Mg2Mo3O8 (P6_3mc, No. 186) (temperature: 300, mass of: Mo, mass: 118.7) was studied in Boltzmann equation in r2SCAN+U, with Mo's mass set to 118.7, where its κC/(κP + κC) at T = 300 K (phonon BTE, r2SCAN+U, mass substitution on one element) equals 1.70 %, its proportion of heat-carrying phonon scattering caused by 4-phonon interactions at 300 K (Peierls-Boltzmann equation, r2SCAN with a Hubbard U correction, one element assigned a different mass) equals 1.7 %, its κ-weighted median phonon MFP at 300 K with mass substitution on one element (Boltzmann transport, r2SCAN with Hubbard U) equals 86.5 nm, its a-axis phonon thermal conductivity κph at T = 300 K (Boltzmann transport, r2SCAN with Hubbard U, one element's mass artificially changed) equals 21.96 W m⁻¹ K⁻¹, its r2SCAN+U phonon thermal conductivity in the b direction at 300 K from the Boltzmann transport equation with one element's atomic mass changed equals 21.96 W m⁻¹ K⁻¹ and its κL along c at 300 K (r2SCAN+U BTE, modified mass for one element) equals 11.34 W m⁻¹ K⁻¹.